La<sub>2</sub>ZnTi<sub>3</sub>O<sub>10</sub> (No. 119); DFT (r2SCAN); ab-plane effective electron mass 0.44 m0
LiCaPdF<sub>6</sub> (No. 102); DFT (r2SCAN); ab-plane effective electron mass 3.6 m0
Ba<sub>4</sub>Mn<sub>3</sub>O<sub>10</sub> (No. 64); r2SCAN+U; electron effective mass along a 10 m0; conduction-band effective mass along c 16 m0
CrHfF<sub>6</sub> (No. 139); r2SCAN+U; ab-plane effective electron mass 1.4 m0
Nb<sub>3</sub>TeI<sub>7</sub> (No. 186); r2SCAN+rVV10; ab-plane effective electron mass 2.1 m0; conduction-band effective mass along c 0.85 m0
C<sub>6</sub>H<sub>9</sub>ClN<sub>2</sub>O<sub>6</sub>S (No. 4); r2SCAN+rVV10; effective mass m<sub>n</sub>* for electrons 12° away from the c axis 1.9 m0; m<sub>e</sub>* (12° from a*) 2.4 m0; m<sub>e</sub>*[010] 7.2 m0
Bi<sub>2</sub>ZnPdO<sub>6</sub> (No. 146); DFT (r2SCAN); ab-plane effective electron mass 0.68 m0; conduction-band effective mass along c 0.73 m0
6H-perovskite Ba<sub>3</sub>CoSb<sub>2</sub>O<sub>9</sub>; r2SCAN+U; ab-plane effective electron mass 0.39 m0; conduction-band effective mass along c 0.37 m0
AgAsS<sub>2</sub>O<sub>8</sub> (No. 148); DFT (r2SCAN); ab-plane effective electron mass 0.73 m0; conduction-band effective mass along c 1.1 m0
KBa2IO6 (R-3); DFT (r2SCAN); ab-plane effective electron mass 0.67 m0; conduction-band effective mass along c 0.64 m0
CsLa<sub>3</sub>CCl<sub>6</sub> (No. 12); r2SCAN+rVV10; conduction-band effective mass along the bc-plane normal 0.19 m0; conduction-band effective mass along c 1.3 m0
CsK<sub>2</sub>CrF<sub>6</sub> (No. 14); r2SCAN+U; m<sub>e</sub>*[010] 12 m0; electron effective mass along a 22 m0